Calculated properties

r2SCAN predicts that rhombohedral TlRuP2O8 (No. 148) has a V_zz(P) of -4.88 ×10²¹ V/m² and a phosphorus electric field gradient (EFG) asymmetry parameter of 0.01.

r2SCAN predicts that tetragonal Sn3Ga5Ba2 (No. 115) has a V_zz(Ba) of 1.04 ×10²¹ V/m², a barium electric field gradient (EFG) asymmetry parameter of 0.09, a magnitude of C_Q(Ba) of 5.91 MHz and a frequency of the uppermost Ba NQR line of 2.96 MHz.

r²SCAN+rVV10 gives cubic PtPr3I3 (No. 214) a V_zz(I) of 7.03 ×10²¹ V/m², an iodine electric field gradient (EFG) asymmetry parameter of 0.49, a magnitude of C_Q(I) of 117 MHz and a frequency of the uppermost I NQR line of 33.7 MHz.

r²SCAN+rVV10 gives trigonal IrSrNaCl6 (No. 163) a V_zz(Na) of 0.067 ×10²¹ V/m², a sodium electric field gradient (EFG) asymmetry parameter of 0.00, a magnitude of C_Q(Na) of 0.169 MHz, a frequency of the uppermost Na NQR line of 0.085 MHz, a V_zz(Sr) of 4.25 ×10²¹ V/m² and a strontium electric field gradient (EFG) asymmetry parameter of 0.00.

r2SCAN gives tetragonal Cu2LaGe2 (No. 139) a V_zz(La) of 2.51 ×10²¹ V/m², a lanthanum electric field gradient (EFG) asymmetry parameter of 0.00, a magnitude of C_Q(La) of 12.5 MHz, a frequency of the uppermost La NQR line of 2.68 MHz, a V_zz(Cu) of -1.13 ×10²¹ V/m² and a copper electric field gradient (EFG) asymmetry parameter of 0.00.

r2SCAN predicts that orthorhombic W3V4Nb (No. 47) has a V_zz(Nb) of 3.61 ×10²¹ V/m², a niobium electric field gradient (EFG) asymmetry parameter of 0.69, a magnitude of C_Q(Nb) of 27.9 MHz and a frequency of the uppermost Nb NQR line of 4.47 MHz.

r²SCAN+U predicts that K3Sr2MoO6 (C2/m) has a V_zz(Sr) of 9.50 ×10²¹ V/m², a strontium electric field gradient (EFG) asymmetry parameter of 0.13, a magnitude of C_Q(Sr) of 70.1 MHz, a frequency of the uppermost Sr NQR line of 11.7 MHz, a V_zz(Mo) of 4.96 ×10²¹ V/m² and a molybdenum electric field gradient (EFG) asymmetry parameter of 0.08.

r2SCAN predicts that La3Au2O (C2/c) has a V_zz(O) of 3.58 ×10²¹ V/m², an oxygen electric field gradient (EFG) asymmetry parameter of 0.02, a magnitude of C_Q(O) of 2.21 MHz and a frequency of the uppermost O NQR line of 0.664 MHz.

r2SCAN gives C14 Laves phase CaLi2 (No. 194) a V_zz(Ca) of 0.08 ×10²¹ V/m², a calcium electric field gradient (EFG) asymmetry parameter of 0.00, a magnitude of C_Q(Ca) of 0.076 MHz and a frequency of the uppermost Ca NQR line of 0.016 MHz.

r2SCAN predicts that orthorhombic RhMg2Ca (No. 63) has a V_zz(Ca) of 3.26 ×10²¹ V/m², a calcium electric field gradient (EFG) asymmetry parameter of 0.77, a magnitude of C_Q(Ca) of 3.21 MHz, a frequency of the uppermost Ca NQR line of 0.645 MHz, a V_zz(Mg) of 1.28 ×10²¹ V/m² and a magnesium electric field gradient (EFG) asymmetry parameter of 0.61.

r2SCAN predicts that hexagonal InPtPdGd (No. 186) has a V_zz(Gd) of -8.87 ×10²¹ V/m², a gadolinium electric field gradient (EFG) asymmetry parameter of 0.00, a magnitude of C_Q(Gd) of 272 MHz, a frequency of the uppermost Gd NQR line of 136 MHz, a V_zz(Pd) of -3.75 ×10²¹ V/m² and a palladium electric field gradient (EFG) asymmetry parameter of 0.00.

r²SCAN+U predicts that LuVO3 (Pnma) has a V_zz(Lu) of -20.0 ×10²¹ V/m², a lutetium electric field gradient (EFG) asymmetry parameter of 0.41, a magnitude of C_Q(Lu) of 1690 MHz, a frequency of the uppermost Lu NQR line of 356 MHz, a V_zz(V) of -6.59 ×10²¹ V/m² and a vanadium electric field gradient (EFG) asymmetry parameter of 0.41.

r²SCAN+rVV10 gives hexagonal BiNa2K4Sb (No. 187) a V_zz(Bi) of 3.07 ×10²¹ V/m², a bismuth electric field gradient (EFG) asymmetry parameter of 0.00, a magnitude of C_Q(Bi) of 31.4 MHz, a frequency of the uppermost Bi NQR line of 5.23 MHz, a V_zz(Sb) of -0.012 ×10²¹ V/m² and an antimony electric field gradient (EFG) asymmetry parameter of 0.00.

r2SCAN gives RaSrY4O8 (Pmc21) a V_zz(Ra) of -29.8 ×10²¹ V/m², a radium electric field gradient (EFG) asymmetry parameter of 0.75, a V_zz(Sr) of 2.93 ×10²¹ V/m², a strontium electric field gradient (EFG) asymmetry parameter of 0.47, a magnitude of C_Q(Sr) of 21.6 MHz and a frequency of the uppermost Sr NQR line of 3.54 MHz.

r2SCAN gives rhombohedral AcCu3Cs2F12 (No. 166) a V_zz(Cs) of -1.69 ×10²¹ V/m², a cesium electric field gradient (EFG) asymmetry parameter of 0.00, a magnitude of C_Q(Cs) of 0.140 MHz, a frequency of the uppermost Cs NQR line of 0.030 MHz, a V_zz(Cu) of 14.2 ×10²¹ V/m² and a copper electric field gradient (EFG) asymmetry parameter of 0.08.

r2SCAN predicts that CaPdZn3 (Cmcm) has a V_zz(Ca) of -1.28 ×10²¹ V/m², a calcium electric field gradient (EFG) asymmetry parameter of 0.51, a magnitude of C_Q(Ca) of 1.26 MHz, a frequency of the uppermost Ca NQR line of 0.262 MHz, a V_zz(Pd) of 1.92 ×10²¹ V/m² and a palladium electric field gradient (EFG) asymmetry parameter of 0.29.

r2SCAN predicts that TaRu3 (Pnma) has a V_zz(Ta) of -1.29 ×10²¹ V/m², a tantalum electric field gradient (EFG) asymmetry parameter of 0.80, a magnitude of C_Q(Ta) of 98.5 MHz and a frequency of the uppermost Ta NQR line of 19.7 MHz.

r2SCAN predicts that monoclinic SrGeRuO5 (No. 15) has a V_zz(Sr) of 9.21 ×10²¹ V/m², a strontium electric field gradient (EFG) asymmetry parameter of 0.52, a magnitude of C_Q(Sr) of 67.9 MHz, a frequency of the uppermost Sr NQR line of 11.1 MHz, a V_zz(Ge) of 1.56 ×10²¹ V/m² and a germanium electric field gradient (EFG) asymmetry parameter of 0.18.

r2SCAN predicts that monoclinic SnCu4Li3O8 (No. 12) has a V_zz(Sn) of -6.15 ×10²¹ V/m² and a tin electric field gradient (EFG) asymmetry parameter of 0.35.

r2SCAN predicts that SrAg3Au8 (R3m) has a V_zz(Sr) of -0.53 ×10²¹ V/m², a strontium electric field gradient (EFG) asymmetry parameter of 0.00, a magnitude of C_Q(Sr) of 3.94 MHz and a frequency of the uppermost Sr NQR line of 0.657 MHz.

r²SCAN+U gives triclinic Mn2FeV3P6O24 (No. 1) a V_zz(Fe) of 1.52 ×10²¹ V/m² and an iron electric field gradient (EFG) asymmetry parameter of 0.21.

r²SCAN+U predicts that rhombohedral Ni2Ra2CsF9 (No. 160) has a V_zz(Cs) of 5.04 ×10²¹ V/m², a cesium electric field gradient (EFG) asymmetry parameter of 0.00, a magnitude of C_Q(Cs) of 0.418 MHz and a frequency of the uppermost Cs NQR line of 0.090 MHz.

r²SCAN+rVV10 gives tetragonal Ba4SiSb4 (No. 137) a V_zz(Ba) of -3.90 ×10²¹ V/m², a barium electric field gradient (EFG) asymmetry parameter of 0.82, a magnitude of C_Q(Ba) of 22.3 MHz, a frequency of the uppermost Ba NQR line of 12.3 MHz, a V_zz(Si) of 0.069 ×10²¹ V/m² and a silicon electric field gradient (EFG) asymmetry parameter of 0.00.

r2SCAN gives monoclinic K2ScCO7P (No. 11) a V_zz(K) of 1.59 ×10²¹ V/m², a potassium electric field gradient (EFG) asymmetry parameter of 0.64, a magnitude of C_Q(K) of 2.32 MHz, a frequency of the uppermost K NQR line of 1.24 MHz, a V_zz(Sc) of -1.63 ×10²¹ V/m² and a scandium electric field gradient (EFG) asymmetry parameter of 0.39.

r2SCAN predicts that tetragonal BiAg3Pd4 (No. 139) has a V_zz(Pd) of 4.33 ×10²¹ V/m², a palladium electric field gradient (EFG) asymmetry parameter of 0.59, a magnitude of C_Q(Pd) of 69.1 MHz, a frequency of the uppermost Pd NQR line of 19.6 MHz, a V_zz(Bi) of 10.9 ×10²¹ V/m² and a bismuth electric field gradient (EFG) asymmetry parameter of 0.00.

r2SCAN predicts that cubic HfYBa2O6 (No. 225) has a V_zz(Ba) of 0.00 ×10²¹ V/m², a V_zz(Y) of 0.00 ×10²¹ V/m², a V_zz(Hf) of 0.00 ×10²¹ V/m², a V_zz(O) of -3.92 ×10²¹ V/m², an oxygen electric field gradient (EFG) asymmetry parameter of 0.00 and a magnitude of C_Q(O) of 2.43 MHz.

r2SCAN predicts that trigonal Zn2Ti8C3N3 (No. 164) has a V_zz(Zn) of -9.58 ×10²¹ V/m², a zinc electric field gradient (EFG) asymmetry parameter of 0.00, a magnitude of C_Q(Zn) of 28.3 MHz and a frequency of the uppermost Zn NQR line of 8.48 MHz.

r2SCAN predicts that tetragonal RuNbSrAs2 (No. 119) has a V_zz(Sr) of -3.61 ×10²¹ V/m², a strontium electric field gradient (EFG) asymmetry parameter of 0.00, a magnitude of C_Q(Sr) of 26.6 MHz, a frequency of the uppermost Sr NQR line of 4.43 MHz, a V_zz(Nb) of 8.28 ×10²¹ V/m² and a niobium electric field gradient (EFG) asymmetry parameter of 0.00.

r2SCAN predicts that tetragonal AgPt3Hf2 (No. 99) has a V_zz(Ag) of -5.16 ×10²¹ V/m² and a silver electric field gradient (EFG) asymmetry parameter of 0.00.

r2SCAN predicts that MgIr2B2 (Fddd) has a V_zz(Mg) of -1.40 ×10²¹ V/m², a magnesium electric field gradient (EFG) asymmetry parameter of 0.87, a magnitude of C_Q(Mg) of 6.73 MHz, a frequency of the uppermost Mg NQR line of 1.82 MHz, a V_zz(B) of 1.81 ×10²¹ V/m² and a boron electric field gradient (EFG) asymmetry parameter of 0.86.

r2SCAN gives tetragonal Ga2Ni3V (No. 123) a V_zz(V) of 1.39 ×10²¹ V/m², a vanadium electric field gradient (EFG) asymmetry parameter of 0.00, a magnitude of C_Q(V) of 1.74 MHz, a frequency of the uppermost V NQR line of 0.374 MHz, a V_zz(Ga) of -1.35 ×10²¹ V/m² and a gallium electric field gradient (EFG) asymmetry parameter of 0.00.

r²SCAN+rVV10 gives monoclinic HgAgRbCl5 (No. 15) a V_zz(Rb) of -3.61 ×10²¹ V/m², a rubidium electric field gradient (EFG) asymmetry parameter of 0.96, a magnitude of C_Q(Rb) of 11.6 MHz, a frequency of the uppermost Rb NQR line of 6.65 MHz and a V_zz(Ag) of 7.89 ×10²¹ V/m².